cadmium mercury sulfide (CdHg2S3) (Cc, No. 9), (010) face, 6.2 Å thin film by DFT-r2SCAN → surface energy γ 0.38 J/m2
V2Zr2SiGe (I4mm, No. 107) by DFT-PBEsol → mean atomic volume 16.2 Å³ per atom
manganese zirconium selenide (MnZr2Se4) (C2/m, No. 12), (001) face, Se termination above Zr by DFT-r2SCAN → scalar surface stress ½ Tr f (positive if tensile) 0.4 N/m
kesterite ZnAg2GeSe4, Sr-for-Ag substitution, 2c site (0, 0.5, 0.25), most favorable growth conditions for this defect by r2SCAN with HSE06 band edges → formation energy (E_F = E_g/2) 0.90 eV